Simulation summary

r2SCAN+rVV10 gives the wolframite-type InNbO4(010)/monoclinic Ta2O5(110) interface, fit 3 an interfacial work of separation of 1.23 J m⁻², a minimum atom–atom distance between film and substrate of 2.03 Å and an interfacial dipole of 0.102 eV. r2SCAN meta-GGA predicts that chalcopyrite CuAlSe2 [#122] has an E_f of -0.75 eV per atom. r2SCAN meta-GGA predicts that Ho6Ni13Ga3 [#63] has a bulk modulus B_0 of 117 GPa. r2SCAN meta-GGA gives NbRh2 [P63/mmc] a unit-cell parameter a of 4.392 Å, a c-axis length of 5.435 Å, a theoretical density of 10.93 g/cm^3 and an average nearest-neighbour interatomic distance of 2.596 Å. r2SCAN+rVV10 gives KTlMgBr4 [#11] an energy above hull (E_hull) of 50 meV/atom, an atomization energy per atom of 3.11 eV per atom, a theoretical density of 4.18 g/cm^3 and a formation enthalpy with spin-orbit coupling of -1.507 eV per atom. HSEsol predicts that WMoVCrC2 [#99] has a cell volume per atom of 10.6 Å^3/atom. r2SCAN meta-GGA gives CaAg4Sb2 [#166] a rigidity modulus of 14.7 GPa, a Young's modulus of 40.7 GPa, a Poisson ratio (ν) of 0.39, a theoretical density of 7.58 g/cm^3, a bulk modulus of 57.5 GPa and a universal elastic anisotropy (A_U) of 13. r2SCAN+rVV10 predicts that CsPuVSe4 [P21/m] has an energy above hull (E_hull) of 59 meV/atom, an atomization energy per atom of 4.27 eV per atom, a theoretical density of 5.80 g/cm^3 and a formation enthalpy with spin-orbit coupling of -1.372 eV per atom.